Simulation summary

[DFT-r2SCAN] CoCeGeH (space group P4/nmm): percentage lattice strain Δa/a at 1% volume dilatation = 0.21, relative change in cell parameter c (%) for a relative volume change of 1% = 0.58
[r2SCAN+U] dolomite-type MnSnB2O6: percentage lattice strain Δa/a at 1% volume dilatation = 0.21, relative change in cell parameter c (%) for a relative volume change of 1% = 0.59
[DFT-r2SCAN] Cu2Sr2O5 (space group Pbam): percentage lattice strain Δa/a at 1% volume dilatation = 0.40, percent change in lattice parameter b per 1% change in volume = 0.40, relative change in cell parameter c (%) for a relative volume change of 1% = 0.20
[DFT-r2SCAN] AlInBa2O5 (space group P63/mmc): percentage lattice strain Δa/a at 1% volume dilatation = 0.35, relative change in cell parameter c (%) for a relative volume change of 1% = 0.29
[DFT-r2SCAN] orthorhombic-I zirconia (space group Pbca): percentage lattice strain Δa/a at 1% volume dilatation = 0.38, percent change in lattice parameter b per 1% change in volume = 0.35, relative change in cell parameter c (%) for a relative volume change of 1% = 0.27
[DFT-r2SCAN] RhMnGe (space group P-62m): percentage lattice strain Δa/a at 1% volume dilatation = 0.27, relative change in cell parameter c (%) for a relative volume change of 1% = 0.47
[DFT-r2SCAN] Au15Pd (space group P-6m2): percentage lattice strain Δa/a at 1% volume dilatation = 0.21, relative change in cell parameter c (%) for a relative volume change of 1% = 0.57
[DFT-r2SCAN] Ti2Mg3O7 (space group Cmc21): percentage lattice strain Δa/a at 1% volume dilatation = 0.33, percent change in lattice parameter b per 1% change in volume = 0.38, relative change in cell parameter c (%) for a relative volume change of 1% = 0.29